DFT results

Task: estimate the r2SCAN+U+rVV10 result for Cu₂AgBaCl₆ (space group P1̄, no. 2).
Answer: magnetic moment 1.0 μB per formula unit

Task: estimate the r2SCAN+U result for NbNiLiO₄ (space group P4₃22, no. 95).
Answer: magnetic moment 0.00 μB/formula unit

Q: What does r2SCAN+rVV10 give for HfK₂S₃ (space group P6₃/mcm, no. 193)?
A: The net magnetic moment is 0.00 μB per formula unit.

Q: What does r²SCAN give for lanthanum tantalum oxynitride (space group C2, no. 5)?
A: The M_tot per f.u. is 0.00 Bohr magnetons.